DFT results

Task: estimate the r2SCAN result for Lu5YCu4 in P4mm (remark: the magnetic order is undecided).
Answer: magnetic moment per atom 0.00 μB/atom

Task: estimate the r²SCAN+U result for KMnO2 in Pmc21, orthorhombic.
Answer: magnetic moment per atom 0.00 μB/atom

Q: What does r2SCAN give for BiAl(BO3)2 in R-3, rhombohedral?
A: The magnetic moment per atom is 0.00 μB/atom.

Q: What does optB86b-vdW give for AgBiP2Se6 in R3, rhombohedral?
A: The magnetic moment per atom is 0.00 μB/atom.

Task: estimate the r2SCAN result for ordered Rb0.75Na0.25F in R-3m, rhombohedral.
Answer: magnetic moment per atom 0.00 μB/atom

Q: What does PBE give for NaMnCrCl6 in P-31c?
A: The magnetic moment per atom is 0.89 μB/atom.

Task: estimate the r2SCAN result for Cs4MoO5 in C2, monoclinic.
Answer: magnetic moment per atom 0.00 μB/atom

Q: What does r2SCAN give for YCo12 in I4/mmm, tetragonal?
A: The magnetic moment per atom is 1.61 μB/atom.